PBEsol on HSE06 bands run on α-aluminium oxide, conduction electrons finished: drift mobility μ_d at T = 300 K = 370 cm²/Vs, weighted carrier mobility at 300 K = 90 cm²/Vs, diffusivity D (T = 300 K) = 9.6 cm²/s, transport relaxation time τ at 300 K = 83 fs, percent of resistivity from LA and TA phonons (rounded to the nearest 5%) = 10, 300 K effective mass for conductivity calculations = 0.39 m_0
PBEsol on HSE06 bands + SOC run on gamma-gallium(II) selenide, positive charge carriers (holes) finished: drift mobility along the a axis at 300 K = 50 cm²/Vs, drift mobility along the c axis at 300 K = 280 cm²/Vs
PBEsol on HSE06 bands run on cubic spinel zinc gallate, positive charge carriers (holes) (remark: The mobility isn't shown to be converged with the carriers' mesh of wavevectors; Its two meshes differ by a factor of 1.5 or more, so the mobility and what follows from it may be far off; The power factor isn't converged with the carriers' mesh of wavevectors) finished: drift mobility μ_d at T = 300 K = 9.7 cm²/Vs, weighted carrier mobility at 300 K = 410 cm²/Vs, diffusivity D (T = 300 K) = 0.25 cm²/s, transport relaxation time τ at 300 K = 11 fs, 300 K effective mass for conductivity calculations = 1.9 m_0, DOS effective mass including valley degeneracy at 300 K = 12 m_0